DFT results

At the rVV10 level, ScTe2 in P-3m1 shows a volumetric mass density of 5.33 g/cm³, an E_compound − E_competing phases of 119 meV atom⁻¹ and a density of states at the Fermi energy of 0.69 per eV per atom.